Crystal & Symmetry & System & Functional & Remark & Result \\
\hline
Zr2BBi & P6_3/mmc, No. 194 & - & r2SCAN meta-GGA & - & unscreened intraband plasma energy 4.58 eV; minimum unscreened plasma energy over polarizations 4.25 eV; position of the lowest plasmon resonance 6.51 eV; plasmonic figure of merit −ε′/ε″ at 633 nm 0.16; solar-weighted absorptance of an optically thick sample 44 %; visible light transmittance of a 10 nm film 27 % \\
double perovskite Ba2YBiO6 & Fm-3m & (110) surface, ending in half a plane of O over half a plane of O and Ba2YBiO2, from the bulk band edges & HSE06 hybrid DFT & - & CBM depth below vacuum 3.17 eV \\
Zr5Co2Rh & I4/mcm, No. 140 & - & r2SCAN meta-GGA & - & ε2^inter(0.5 eV) 93; ε2^inter(0.75 eV) 71; ε2^inter(1 eV) 48; ε2^inter(1.25 eV) 43; ε2^inter(1.5 eV) 33; ε2^inter(2 eV) 25 \\
MgPt2Si2 & Cmcm, No. 63 & - & r2SCAN meta-GGA & - & DOS within ~0.4 eV of EF 0.240 states/eV per atom \\
La4ScMg5 & P4/mmm, No. 123 & - & r2SCAN meta-GGA & metallic, and in good metals electrons carry most of the heat & Pugh ratio (K/G) 1.76; longitudinal acoustic velocity 3.98 km/s; S-wave velocity VS 2.26 km/s; mean sound velocity vm 2.52 km/s; Debye characteristic temperature 242 K; lower limit of lattice thermal conductivity 0.49 W m-1 K-1 \\
CoV2S6 & C2/m & - & r2SCAN+rVV10 & - & Co rms displacement from equilibrium along a, ⟨u_a²⟩^(1/2), at 298 K 0.099 angstrom; rms displacement u_rms of Co along [010] at T = 298 K 0.122 angstrom; root mean square atomic displacement (Co, ∥ c, 298 K) 0.084 angstrom; V rms displacement from equilibrium along a, ⟨u_a²⟩^(1/2), at 298 K 0.094 angstrom; rms displacement u_rms of V along [010] at T = 298 K 0.075 angstrom; root mean square atomic displacement (V, ∥ c, 298 K) 0.076 angstrom \\
La2Fe17C2 & C2/m, No. 12 & - & r2SCAN meta-GGA & - & saturation magnetisation μ_0M_s 1.71 T; spin polarisation at the Fermi level -11 % \\
(20-21)-oriented TlNb6Te3S5 surface & P-6, No. 174 & - & r2SCAN+rVV10 & - & surface energy σ 0.98 J/m2 \\